Simulation summary

formula & space group & method & excess of the least direct gap over the band gap by HSE06 with spin-orbit coupling [eV] & narrowing of HSE06's band gap by spin-orbit coupling [eV] \\
\hline
AgBiOS & P4/nmm & HSE06 with spin-orbit coupling & 0.36 & 0.25 \\